Calculated properties

Crystal	Symmetry	Case	Theory	κ_lat without phonon-isotope scattering [W/mK]	ρc_v [MJ/(m³ K)]	Anharmonic phonon line width in % of frequency (heat-capacity-weighted average)	3rd-order/2nd-order force ratio in percent for thermal displacements with classical statistics
cubic Mg3P2	Ia-3	temperature: 600 K	DFT-r2SCAN	3.6	1.85	2.5	27